* barium vanadium oxide (Ba3VO5) [I4/mcm, tetragonal]: r²SCAN+U bulk-to-shear modulus ratio 2.20, longitudinal sound velocity 4.65 km/s, transverse elastic wave velocity vt 2.48 km/s, mean acoustic wave velocity 2.77 km/s, θ_Debye 318 K, κph,min 0.79 W m⁻¹ K⁻¹
* lanthanum gold silicide (LaAu3Si2) [C2/m, monoclinic], (201)-oriented surface: r2SCAN workfunction 3.44 eV
* Ta2Ag3Cs6SbTe12 [C2/c, monoclinic], neutral missing Ag atom (v_Ag), at the Ag-rich extreme: r²SCAN+rVV10 E_form 1.14 eV
* Mg-Zr-Ag compound MgZr4Ag [P4/mmm, tetragonal]: r2SCAN formation enthalpy -0.04 eV/atom
* ordered K0.5Rb1.5CuAuCl2Br4 [P-4m2, tetragonal]: PBEsol (remark: doubtful: the cell and its end members may not have kept one structure) mixing energy relative to Rb2CuAuCl2Br4 and K2CuAuCl2Br4 in the I4/mmm structure 0.014 meV atom⁻¹
* Al2BeSiN4 [Pc, monoclinic], temperature: 900, bands: hse06, carriers: holes, doping: 19: AMSET without the carriers' screening of phonons (r²SCAN's bands fitted to HSE06's, with spin-orbit coupling) p-type carrier mobility at 900 K computed with AMSET 3 cm²/(V s), hole mobility μh at 900 K along the second-highest-mobility axis (AMSET) 2 cm²/(V s), polar optical phonon (POP) fraction of intrinsic hole scattering at 900 K 91 %, intrinsic hole–polar-phonon scattering rate at 900 K 260.3 per ps, AMSET-calculated mobility at 900 K for a hole concentration of 10¹⁹ cm⁻³ 3 cm²/(V s), p-type conductivity at p = 10¹⁹ cm⁻³ and 900 K (AMSET) 4 S/cm
* Mg6GeO8 [Fm-3m, cubic]: r2SCAN modulus of rigidity 113 GPa, E 272 GPa
* Ta-Ir-Al compound Ta2IrAl3 [P63/mmc, hexagonal]: vdW-DF3-opt2 density of states within about 0.4 eV of the Fermi energy 0.547 states/eV per atom